Simulation summary

r2SCAN+rVV10 with HSE06 band edges run on Zn2Sn2As3P (space group No. 5), Va_Sn center, in the growth limit that most favours this defect finished: formation energy with Fermi level in mid gap = 1.84 eV
r2SCAN+rVV10 with HSE06 band edges run on Sc2GeTe4 (space group C2/m), Pm on Sc's site, in the growth that favours it most finished: formation energy with Fermi level in mid gap = 0.56 eV
r2SCAN with HSE06 band edges run on LaSeF (space group No. 194), H_i center, in the growth limit that most favours this defect finished: formation energy with Fermi level in mid gap = 1.60 eV
r2SCAN with HSE06 band edges run on FeSbSe (space group No. 14), O_Se center, in the growth limit that most favours this defect finished: formation energy with Fermi level in mid gap = 1.71 eV
r2SCAN with HSE06 band edges run on InGaN2 (space group Pmc21), interstitial H, in the growth that favours it most finished: formation energy with Fermi level in mid gap = 0.69 eV
r2SCAN with HSE06 band edges run on alpha-NaFeO2-type SrHfN2 (space group No. 166), Eu_Sr center, in the growth limit that most favours this defect finished: formation energy with Fermi level in mid gap = -0.15 eV
r2SCAN+rVV10 with HSE06 band edges run on 2H-SnS2 (space group P-3m1), S on Sn's site, in the growth that favours it most (remark: further charges may be stable) finished: formation energy with Fermi level in mid gap = 1.80 eV
r2SCAN+rVV10 with HSE06 band edges run on alpha-GeTe (space group No. 160), Ge_i center, in the growth limit that most favours this defect finished: formation energy with Fermi level in mid gap = 2.17 eV
r2SCAN+rVV10 with HSE06 band edges run on rhombohedral BiI3 (space group No. 148), Bi_i center, assuming phase equilibrium with the bulk decomposition products (remark: further charges may be stable) finished: formation energy with Fermi level in mid gap = 0.82 eV
r2SCAN with HSE06 band edges run on AgPtO2 (space group No. 10), F_O center, 2n site at (0.41, 0.5, 0.77), chemical potentials fixed by the decomposition phases finished: formation energy with Fermi level in mid gap = 1.78 eV
r2SCAN with HSE06 band edges run on LaAgOS (space group No. 129), Mg_La center, in the growth limit that most favours this defect (remark: The perfect crystal gains by a distortion that a defect or a carrier set off in another calculation, so it is probably unstable at 0 K, and these numbers are for the undistorted form) finished: formation energy with Fermi level in mid gap = 1.03 eV
r2SCAN with HSE06 band edges run on CuZn2GaS4 (space group No. 121), H_i center, in the growth limit that most favours this defect finished: formation energy with Fermi level in mid gap = 1.98 eV
r2SCAN with HSE06 band edges run on monoclinic perovskite BiScO3, N_O center, 8f site at (0.16, 0.46, 0.37), most favorable growth conditions for the defect finished: formation energy with Fermi level in mid gap = 3.38 eV
r2SCAN with HSE06 band edges run on Bi2O2Te (space group I4/mmm), O vacancy, in the growth that favours it most (remark: further charges may be stable) finished: formation energy with Fermi level in mid gap = 0.82 eV
r2SCAN with HSE06 band edges run on K2Zr(BO3)2 (space group No. 166), Be_B center, in the growth limit that most favours this defect (remark: further charges may be stable) finished: formation energy with Fermi level in mid gap = -0.24 eV
r2SCAN with HSE06 band edges run on CaGeO3 perovskite (space group Pnma), Ca vacancy, in the growth that favours it most finished: formation energy with Fermi level in mid gap = 2.63 eV
r2SCAN with HSE06 band edges run on Ta9VO25 (space group I-4), Ta vacancy, site 8g at 0.12 0.68 1.0, in the growth that favours it most (remark: further charges may be stable) finished: formation energy with Fermi level in mid gap = 5.87 eV
r2SCAN with HSE06 band edges run on Mg2SiSe4 (space group No. 62), Si_Mg center, Wyckoff site 4a, (x, y, z) = (0, 0, 0), atomic chemical potentials minimizing the defect formation energy finished: formation energy with Fermi level in mid gap = 1.53 eV
r2SCAN+rVV10 with HSE06 band edges run on Bi3O2S3 (space group No. 139), F_O center, in the growth limit that most favours this defect (remark: further charges may be stable) finished: formation energy with Fermi level in mid gap = 0.02 eV
r2SCAN+rVV10 with HSE06 band edges run on ordered Mg0.75Hg0.25Te (space group No. 215), Ni_Mg center, in the growth limit that most favours this defect finished: formation energy with Fermi level in mid gap = 0.91 eV
r2SCAN with HSE06 band edges run on alpha-CaSiN2, S_N center, Wyckoff 8c, x = 0.15, y = 0.72, z = 0.04, in the chemical potential limit that most favors the defect finished: formation energy with Fermi level in mid gap = 2.81 eV
r2SCAN+rVV10 with HSE06 band edges run on ordered Cd0.5Zn0.5Se (space group No. 160), In_Cd center, in the growth limit that most favours this defect finished: formation energy with Fermi level in mid gap = -0.34 eV
r2SCAN with HSE06 band edges run on ordered CaSe0.2S0.8 (space group No. 12), La_Ca center, Wyckoff site 2a, (x, y, z) = (0, 0, 0), atomic chemical potentials minimizing the defect formation energy finished: formation energy with Fermi level in mid gap = -0.75 eV
r2SCAN+rVV10 with HSE06 band edges run on Sr2ZnP2 (space group No. 36), Va_Sr center, Wyckoff site 4a, (x, y, z) = (0, 0.03, 0), atomic chemical potentials minimizing the defect formation energy finished: formation energy with Fermi level in mid gap = 1.78 eV